crystal & space group & system & method & remark & result \\
\hline
Ta(110)/MoO$_3$(100) interface & - & - & r²SCAN+rVV10 & - & shortest distance across 1.95 Å; interface dipole -1.60 eV \\
EuTa2S6 & P21/c & - & r²SCAN & - & density 5.68 g/cm³; energy above competing phases -3 meV/atom; cohesive energy 5.39 eV/atom; states at Fermi level 0.53 per eV per atom \\
cubic AlAs & - & Si$_{\mathrm{Al}}$–V$_{\mathrm{As}}$ center & HSE06 & Si_Al–v_As can rearrange into a lower defect; shallow levels aren't counted & highest stable charge 2 e; lowest stable charge -1 e \\
Cs$_4$MnSb$_2$Br$_{12}$ & #166 & - & r²SCAN+U+rVV10 & - & hole mass (in the ab plane) 0.98 m_e; hole mass (along c) 11 m_e \\